First-principles data

According to r2SCAN+rVV10, tetragonal La2 Sb4 Zn1 (No. 115) has an energy above hull of 0.0 meV/atom, a cohesive energy of 3.99 eV/atom, a states at Fermi level of 0.37 per eV per atom, an unenhanced Sommerfeld coefficient of 6.09 mJ/(mol K²), a density of 6.93 g/cm³ and a formation energy with spin-orbit coupling of -0.953 eV/atom. At the r2SCAN level, CaNiIn (C2/m) shows an energy above hull of 22 meV/atom, a cohesive energy of 3.41 eV/atom, a states at Fermi level of 0.48 per eV per atom, an unenhanced Sommerfeld coefficient of 3.39 mJ/(mol K²) and a density of 5.41 g/cm³.